Simulation summary

compound & method & RPA total-energy difference with respect to the other phase (positive if this one is higher) [meV per atom] \\
\hline
CdI2-type SiS$_{2}$ & the RPA on two polymorphs (on r2SCAN's orbitals) & 89 \\